Simulation summary

Ba$_{5}$CaGa$_{2}$O$_{2}$ [I4/mmm, #139] was studied in r2SCAN (remark: doubtful: the cell and its end members may not have kept one structure), where its E$_{mix}$ (ref. Ca$_{3}$GaO and Ba$_{3}$GaO, both Pm$\bar{3}$m) equals 22.67 meV per atom.